Simulation summary

| Crystal | Symmetry | Method | Result |
|---|---|---|---|
| Rh | Amm2 | r²SCAN | volume of the conventional unit cell (32 atoms) 474.2 Å³ |
| AsNaTe$_2$ | #160 | PBEsol+D3(BJ) | volume of the conventional unit cell (hexagonal axes) 328.3 Å³; number of formula units Z 3 |
| BCrMo$_2$O$_6$ | #62 | r2SCAN+U | volume of the conventional unit cell 414.4 Å³; number of formula units Z 4; volume per atom 10.36 Å³ |
| 4H-SiC | P63mc | PET-MAD-S 1.6+D3(BJ) (machine-learned potential) | volume of the conventional unit cell (Z = 4) 81.98 Å³ |
| Ba$_3$HN$_3$Si | #64 | r²SCAN | volume of the conventional unit cell 1203 Å³; number of formula units Z 8 |
| In$_4$Zr$_5$ | #139 | GGA-PBEsol | volume of the conventional unit cell 389.9 Å³; number of atoms in the cell 18 |
| CaF$_6$Sn$_2$ | #2 | r2SCAN+rVV10 | volume of the conventional unit cell (Z = 2) 287.5 Å³ |
| FeVO4 | Cmmm | SevenNet-0 (machine-learned potential) | volume of the conventional unit cell 126.0 Å³; number of formula units Z 2; volume per atom 10.50 Å³ |
| FeLaSi | #129 | GGA-PBEsol | volume of the conventional unit cell (Z = 2) 114.9 Å³; volume per atom 19.16 Å³ |
| Co$_3$Ni$_3$Pt$_2$ | #115 | CHGNet 0.3.0 (machine-learned potential) | volume of the conventional unit cell 97.18 Å³; number of atoms in the cell 8 |
| BaBi$_2$O$_4$ | #12 | r²SCAN | volume of the conventional unit cell 602.8 Å³; number of formula units Z 4; volume per atom 21.53 Å³ |
| baryte (barium sulfate) | - | BEEF-vdW | volume of the conventional unit cell 368.9 Å³; number of formula units Z 4 |